At the r2SCAN level, SrCaPd2Zn2 [P-3m1] shows a g(EF) of 0.37 per eV per atom.
At the r2SCAN level, BaAu3P [Cmcm] shows a g(EF) of 0.41 per eV per atom.
At the r2SCAN level, La2Ga3Al5 [P-4m2] shows a g(EF) of 0.48 per eV per atom.
At the r2SCAN level, ZrAgZn [C2/m] shows a g(EF) of 0.58 per eV per atom.
At the r2SCAN level, Y3Mg3RhPt2 [P-62m] shows a g(EF) of 0.60 per eV per atom.
According to r2SCAN, HfZrCu2Ga2 [P-6m2] has a g(EF) of 0.23 per eV per atom.
At the r2SCAN level, VNi6Rh [Amm2] shows a g(EF) of 1.23 per eV per atom.
According to r2SCAN, Ba6Mg5Zn [Cmmm] has a g(EF) of 0.81 per eV per atom.
At the r²SCAN+rVV10 level, P [Pmna] shows a g(EF) of 0.009 per eV per atom.
At the r2SCAN level, Hf3Zn7Al2 [R-3m] shows a g(EF) of 0.35 per eV per atom.
At the r2SCAN level, LiCu6Al [P-6m2] shows a g(EF) of 0.25 per eV per atom.
According to r²SCAN+U, La3FeO7 [Cmcm] has a g(EF) of 0.21 per eV per atom.
According to r2SCAN, ScCoRuSn [F-43m] has a g(EF) of 0.18 per eV per atom.
According to r2SCAN, Y2Ni3Ge4 [Cmce] has a g(EF) of 0.51 per eV per atom.
At the r2SCAN level, Ca2PdAg6 [C2/m] shows a g(EF) of 0.33 per eV per atom.
According to r2SCAN, HoNiIn [P-62m] has a g(EF) of 0.87 per eV per atom.